## triclinic BaF8Sn2Zn (P-1)
r2SCAN+rVV10 results
calculated lowest direct bandgap including spin-orbit interaction: 3.90 eV